Computed values

Mo3Al2B10 [R-3m] by r2SCAN+rVV10 -> magnetic moment 0.00 μB per formula unit
Ru2Mn [P-3m1] by PBEsol+SOC (remark: not the ground state) -> magnetic moment 2.63 μB per formula unit
LaY2GaO6 [Cm] by DFT (r2SCAN) -> magnetic moment 0.00 μB per formula unit
Ca2Pt2Pb [C2/c] by DFT (r2SCAN) -> magnetic moment 0.00 μB per formula unit
CaSb3O6 [R-3] by r2SCAN+rVV10 -> magnetic moment 0.00 μB per formula unit
HgBe4TeSe3 [R3m] by DFT (r2SCAN) -> magnetic moment 0.00 μB per formula unit
BaY2MnO5 [Immm] by DFT-PBEsol (remark: another spin order may be lower) -> magnetic moment 4.13 μB per formula unit
Cr3Te4 [C2/m] by DFT (r2SCAN) -> magnetic moment 10.00 μB per formula unit